DFT results

quaternary Heusler VFeCoAl (F-43m), (110) surface
functional: r2SCAN
carbon adsorption energy calculated with the r²SCAN functional: 1.245 eV
r²SCAN adsorption energy of CH₃: -0.06 eV
difference in adsorption energy (C minus CH₃) at the r2SCAN level: 1.31 eV